When delafossite CuLaO₂ (R3̄m, #166) is calculated with vdW-DF-cx, the conventional cell volume (hexagonal axes, Z = 3) is 214.1 Å³.
We ran r2SCAN+D4 on Br₂ClK₃ (P3̄m1, #164) and found that its conventional cell volume (6 atoms) is 203.7 Å³ and its volume per atom is 33.94 Å³.